SnZr (#225) by r²SCAN+rVV10 → cell volume V 197.7 Å³, number of formula units Z 4
SrPbTi2O6 (I-42m) by PBEsol → cell volume V (Z = 2) 238.7 Å³
monoclinic HfO₂ (#14) by PBE → unit cell volume 142.0 Å³, number of formula units Z 4
zinc-blende CdS (#216) by LDA → unit cell volume (Z = 4) 192.4 Å³
RhSb3 (Im-3) by PBEsol → unit cell volume (32 atoms) 791.4 Å³
CsClF6 (R-3m) by AM05 → volume of the unit cell (hexagonal axes) 440.3 Å³, number of formula units Z 3
NNbTi (#129) by MACE-MPA-0 (machine-learned potential) → cell volume V 77.17 Å³, number of formula units Z 2
Tl2SeO4 (Pnma) by r²SCAN+rVV10 → unit-cell volume 506.5 Å³, number of formula units Z 4, volume per atom 18.09 Å³